Computed values

r²SCAN gives RhGaAl4 [I4_1/amd] an interband contribution to ε_2 at 0.5 eV of 101, an interband contribution to ε_2 at 0.75 eV of 40, an interband contribution to ε_2 at 1 eV of 23, an interband contribution to ε_2 at 1.25 eV of 16, an interband contribution to ε_2 at 1.5 eV of 10 and an interband contribution to ε_2 at 2 eV of 11.
r²SCAN gives Ni8Al2As [Immm] an interband contribution to ε_2 at 3 eV of 9.3 and an interband contribution to ε_2 at 5 eV of 7.4.
r²SCAN gives DyCoSi [Pnma] an interband contribution to ε_2 at 0.5 eV of 40, an interband contribution to ε_2 at 0.75 eV of 30, an interband contribution to ε_2 at 1 eV of 28, an interband contribution to ε_2 at 1.25 eV of 25, an interband contribution to ε_2 at 1.5 eV of 20 and an interband contribution to ε_2 at 2 eV of 16.
r²SCAN gives Ca3Au4Zn2 [C2/m] an interband contribution to ε_2 at 3 eV of 6.2 and an interband contribution to ε_2 at 5 eV of 5.3.
r²SCAN predicts that LaAgZn3 [Cmcm] has an interband contribution to ε_2 at 0.5 eV of 88, an interband contribution to ε_2 at 0.75 eV of 57, an interband contribution to ε_2 at 1 eV of 43, an interband contribution to ε_2 at 1.25 eV of 32, an interband contribution to ε_2 at 1.5 eV of 19 and an interband contribution to ε_2 at 2 eV of 15.
r²SCAN predicts that Ti3Ga2Al [C2/c] has an interband contribution to ε_2 at 3 eV of 14 and an interband contribution to ε_2 at 5 eV of 12.
r²SCAN predicts that BaPd4CuSb2 [R-3m] has an interband contribution to ε_2 at 0.5 eV of 51, an interband contribution to ε_2 at 0.75 eV of 38, an interband contribution to ε_2 at 1 eV of 22, an interband contribution to ε_2 at 1.25 eV of 15, an interband contribution to ε_2 at 1.5 eV of 11 and an interband contribution to ε_2 at 2 eV of 15.
r2SCAN+rVV10 gives LaYSb [I4/mmm] an interband contribution to ε_2 at 3 eV of 12 and an interband contribution to ε_2 at 5 eV of 6.7.
r²SCAN gives CrZn8 [I4/mmm] an interband contribution to ε_2 at 0.5 eV of 55, an interband contribution to ε_2 at 0.75 eV of 53, an interband contribution to ε_2 at 1 eV of 60, an interband contribution to ε_2 at 1.25 eV of 53, an interband contribution to ε_2 at 1.5 eV of 42 and an interband contribution to ε_2 at 2 eV of 25.
r²SCAN predicts that WPt2Ag [P4/mmm] has an interband contribution to ε_2 at 0.5 eV of 70, an interband contribution to ε_2 at 0.75 eV of 62, an interband contribution to ε_2 at 1 eV of 47, an interband contribution to ε_2 at 1.25 eV of 41, an interband contribution to ε_2 at 1.5 eV of 29 and an interband contribution to ε_2 at 2 eV of 23.
r²SCAN gives MgZnGe [P4/nmm] an interband contribution to ε_2 at 0.5 eV of 17, an interband contribution to ε_2 at 0.75 eV of 12, an interband contribution to ε_2 at 1 eV of 10, an interband contribution to ε_2 at 1.25 eV of 6.2, an interband contribution to ε_2 at 1.5 eV of 4.8 and an interband contribution to ε_2 at 2 eV of 12.
r2SCAN+rVV10 gives LaGeI [P-3m1] an interband contribution to ε_2 at 3 eV of 7.1 and an interband contribution to ε_2 at 5 eV of 8.4.
r²SCAN predicts that YMgZr [Pmmn] has an interband contribution to ε_2 at 0.5 eV of 50, an interband contribution to ε_2 at 0.75 eV of 51, an interband contribution to ε_2 at 1 eV of 51, an interband contribution to ε_2 at 1.25 eV of 47, an interband contribution to ε_2 at 1.5 eV of 35 and an interband contribution to ε_2 at 2 eV of 23.
r²SCAN predicts that Mg4Pd2In5 [P2/m] has an interband contribution to ε_2 at 0.5 eV of 138, an interband contribution to ε_2 at 0.75 eV of 91, an interband contribution to ε_2 at 1 eV of 67, an interband contribution to ε_2 at 1.25 eV of 41, an interband contribution to ε_2 at 1.5 eV of 32 and an interband contribution to ε_2 at 2 eV of 18.
r²SCAN gives BaPdCuGa2 [P4/nmm] an interband contribution to ε_2 at 0.5 eV of 48, an interband contribution to ε_2 at 0.75 eV of 45, an interband contribution to ε_2 at 1 eV of 40, an interband contribution to ε_2 at 1.25 eV of 33, an interband contribution to ε_2 at 1.5 eV of 29 and an interband contribution to ε_2 at 2 eV of 11.
r²SCAN gives MgHf4SnC2 [P-6m2] an interband contribution to ε_2 at 3 eV of 10 and an interband contribution to ε_2 at 5 eV of 8.6.